Calculated properties

compound  symmetry  theory  unit cell volume [Å³]  number of formula units Z  volume per atom [Å³]
Sc1 W10 Y1  C2/m  r2SCAN  403.1  2  16.79